With r2SCAN+rVV10, we obtain for the copper manganese sulfide Cu<sub>2</sub>MnS<sub>2</sub> in P-3m1 a total magnetic moment of 0.00 μB/formula unit.
With DFT-PBEsol, we obtain for alpha-manganese sulfide in Fm-3m (remark: not the ground state) a total spin moment of 4.10 μB per formula unit.
Calculations on ZrTi2N2 in R-3m with DFT (r2SCAN) yield a magnetic moment of 0.00 μB/formula unit.
Calculations on the europium bismuth hafnium oxide Eu<sub>3</sub>BiHf<sub>4</sub>O<sub>14</sub> in R-3m with DFT (r2SCAN) yield a magnetic moment of 18.00 μB per formula unit.
With DFT (r2SCAN), we obtain for intermetallic Ta<sub>5</sub>Mn<sub>4</sub>Co in P4/mmm (remark: other calculations of this phase find no net moment) a net magnetic moment of 1.70 μB/formula unit.
With PBEsol+SOC, we obtain for the gadolinium scandium antimonide GdScSb in P4/nmm a net moment of 6.97 μB per formula unit.
With DFT (r2SCAN), we obtain for the cesium lutetium fluoride Cs<sub>2</sub>LuF<sub>5</sub> in I-4m2 a net moment of 0.00 μB/formula unit.
Calculations on MnCoPtAl in F-43m with TPSS yield a magnetic moment of 5.00 μB per formula unit.
Calculations on intermetallic Er<sub>2</sub>Pd<sub>2</sub>In in P4/mbm with DFT-PBE (remark: 4f moments left out) yield a magnetic moment per formula unit of 0.00 μB.
Calculations on Co2TaGa in Fm-3m with DFT-PBE yield a total magnetic moment of 2.0 μB per formula unit.
With DFT (r2SCAN), we obtain for Mg2Co3Ni in Cmcm a total magnetic moment of 5.13 μB per formula unit.
Calculations on the strontium bismuth oxide SrBi<sub>2</sub>O<sub>6</sub> in P-31m with r2SCAN+rVV10 yield a net magnetic moment per formula unit of 0.00 μB.
Calculations on CrVO4 in Imma with r2SCAN+U yield a total magnetic moment per formula unit of 0.00 μB.
With DFT (r2SCAN), we obtain for the rubidium palladium oxide Rb<sub>3</sub>Pd<sub>2</sub>O<sub>4</sub> in Cmcm a total magnetic moment of 1.00 μB per formula unit.
With optB88-vdW, we obtain for intermetallic HfFe<sub>4</sub>Cu in F-43m a net magnetic moment of 6.98 μB/formula unit.
Calculations on the cesium nickel arsenide CsNi<sub>4</sub>As<sub>2</sub> in R-3m with DFT (r2SCAN) yield a magnetic moment per formula unit of 0.00 μB.